Calculated properties

We ran DFT (PBEsol) on corundum-type In2O3 (R-3c) and found that its unit-cell volume (hexagonal axes) is 382.5 Å³, its number of atoms in the cell is 30 and its volume per atom is 12.75 Å³.
We ran HSE06 hybrid DFT on SnK₂SeTe (P2₁/m) and found that its unit-cell volume is 398.9 Å³, its number of atoms in the cell is 10 and its volume per atom is 39.89 Å³.
We ran DFT (PBE) on CsRbTl2Bi4O8 (C2) and found that its unit-cell volume (32 atoms) is 790.9 Å³.
We ran r2SCAN meta-GGA on Ti7MoO8(SO4)8 (P1) and found that its unit-cell volume is 741.4 Å³ and its number of atoms in the cell is 56.
When orpiment (As2S3) (P21/c) is calculated with DFT-LDA, the unit-cell volume (20 atoms) is 413.2 Å³.
When AuNbTiZr (P4mm) is calculated with HSE06 hybrid DFT, the unit-cell volume is 73.98 Å³, the number of atoms in the cell is 4 and the volume per atom is 18.49 Å³.
We ran r2SCAN meta-GGA on CaCrNpO6 (C2/c) and found that its unit-cell volume is 478.4 Å³, its number of formula units Z is 4 and its volume per atom is 13.29 Å³.
We ran DFT (PBEsol) on Ge₆SnSSe₆ (R3m) (remark: doubtful: it relaxed to a cell whose proportions differ from the given one's by over 8%) and found that its unit-cell volume (hexagonal axes) is 927.7 Å³ and its number of formula units Z is 3.